formula & symmetry & theory & width of the energy window where the principal components of Re ε differ in sign [eV] & chroma C* & L* & a* & b* color value (+ yellow, − blue) & minimum principal-axis plasma energy ħω_p,min [eV] \\
\hline
La$_{8}$GeSb$_{5}$ & I$\bar{4}$ & r2SCAN+rVV10 & 0.00 & 7 & 65 & -1 & -7 & 1.65 \\